## NbPt7 [C2/m]
r²SCAN results
zz component of the Nb electric-field-gradient tensor in its principal axis system: 2.03 ×10²¹ V/m²
EFG asymmetry (Nb): 0.66
absolute value of eQV_zz/h at the niobium nucleus: 15.7 MHz
position of the highest-frequency peak in the niobium NQR spectrum: 2.52 MHz

## CaCoIrB2 [I-4m2]
r²SCAN results
zz component of the B electric-field-gradient tensor in its principal axis system: 1.33 ×10²¹ V/m²
EFG asymmetry (B): 0.41
absolute value of eQV_zz/h at the boron nucleus: 1.31 MHz
position of the highest-frequency peak in the boron NQR spectrum: 0.671 MHz

## Sc6RuAs2 [P-62m]
r²SCAN results
zz component of the Ru electric-field-gradient tensor in its principal axis system: 7.50 ×10²¹ V/m²
EFG asymmetry (Ru): 0.23
absolute value of eQV_zz/h at the ruthenium nucleus: 83.5 MHz
position of the highest-frequency peak in the ruthenium NQR spectrum: 24.8 MHz
zz component of the As electric-field-gradient tensor in its principal axis system: -0.28 ×10²¹ V/m²
EFG asymmetry (As): 0.63

## ZrSeS [P3m1]
r2SCAN+rVV10 results
zz component of the S electric-field-gradient tensor in its principal axis system: 0.38 ×10²¹ V/m²
EFG asymmetry (S): 0.00
absolute value of eQV_zz/h at the sulfur nucleus: 0.633 MHz
position of the highest-frequency peak in the sulfur NQR spectrum: 0.316 MHz